Simulation summary

When C12H14N4O4Zn [C2/c] is calculated with r2SCAN+rVV10, the minimum C–H interatomic distance is 1.08 Å, the minimum C–O interatomic distance is 1.25 Å, the minimum C–N interatomic distance is 1.32 Å and the minimum Zn–N interatomic distance is 2.09 Å.

When Fe4CN3 [P-43m] is calculated with r²SCAN, the largest atomic magnetic moment is 2.78 Bohr magnetons, the saturation magnetic polarisation J_s is 0.00 T, the absolute value of the spin polarization at E_F is 0.00 % and the E(lowest non-FM order) − E(FM) is -36.7 meV per magnetic atom.

When Au8Cu2Sc [C2/m] is calculated with r²SCAN, the Cu quadrupolar coupling constant C_Q (absolute value) is 3.46 MHz and the highest nuclear quadrupole resonance frequency of copper is 1.73 MHz.

We ran HSE06 with spin–orbit coupling on CB electrons in ullmannite-type IrBiS and found that its max. power factor/τ (Seebeck magnitude ≥ 100 μV/K, T = 300 K) is 22 ×10¹⁰ W/(m K² s).

We ran r2SCAN+rVV10 on SnBa2Te2F2 [P-4m2] and found that its 5s orbital population per Te atom (occupied states) is 1.8, its VBM-referenced center of mass of the occupied Te 5s partial DOS is -10.63 eV, its 5p orbital population per Te atom (occupied states) is 4.8, its VBM-referenced center of mass of the occupied Te 5p partial DOS is -1.99 eV, its 2p orbital population per F atom (occupied states) is 5.7 and its VBM-referenced center of mass of the occupied F 2p partial DOS is -5.62 eV.

When Zr2VReGe2 [P-4m2] is calculated with PBEsol, the average DOS within approximately ±0.2 eV of the Fermi level is 0.758 states/eV per atom.

We ran HSE06 on Mg5SeS4 [C2/m] and found that its theoretical smallest direct band-gap energy E_g,dir is 3.50 eV.

We ran r²SCAN on GaIn6P2Sb5 [R3m] (under 6 GPa) and found that its volume per atom is 28.7 Å³ per atom.

When UMgCl6 [C2/m] is calculated with r2SCAN+rVV10, the saturation magnetic polarisation J_s is 0.11 T.

When AuRu2Pa [P4/mmm] is calculated with r²SCAN, the reflectance dip wavelength is 460 nm and the minimum reflectance of the dip is 45 %.

We ran r2SCAN with spin–orbit coupling on CB electrons in CdCu2GeTe2Se2 [C2] (remark: The undoped crystal's own electrons and holes change the coefficient by 10 μV/K or more up to 10¹⁹ per cm³ at 600 K and up to 10¹⁹ at 900 K, and the second set's often at heavier doping and lower temperature too. Those values hang on the gap, and on giving electrons and holes the same relaxation time. r2SCAN usually makes a gap too narrow. HSE06 gives these bands a gap of 0.69 eV) and found that its largest ratio of power factor to scattering time at 300 K is 4.0 ×10¹⁰ W/(m K² s), its largest ratio of power factor to scattering time at 600 K is 12 ×10¹⁰ W/(m K² s) and its largest ratio of power factor to scattering time at 900 K is 21 ×10¹⁰ W/(m K² s).

When AuBa4N [Cmcm] is calculated with r²SCAN, the CIE 1976 lightness is 60, the redness (a*) is -13, the CIELAB b* (+ yellow, − blue) is 0.00 and the CIE 1976 a,b chroma is 13.

We ran r2SCAN shifted to the HSE06 gap on indium phosphite [P6_3/m] and found that its static index of refraction (electronic only) is 1.59, its electronic part of the relative permittivity (ε_el) is 2.53, its optical constant n at 589 nm is 1.61, its long-wavelength Δn is 0.022, its refractive-index anisotropy at 589 nm is 0.022 and its reciprocal dispersive power is 61.

When SnInCu [P6_3mc] is calculated with PBEsol, the E_form is 0.04 eV atom⁻¹.

We ran optPBE-vdW on In3Ni2 [P-3m1] and found that its average DOS within approximately ±0.4 eV of the Fermi level is 0.372 states/eV per atom.

We ran r²SCAN on Ba2LaAu6 [P6/mmm] and found that its density of states at the Fermi level with spin-orbit coupling is 0.58 per eV per atom.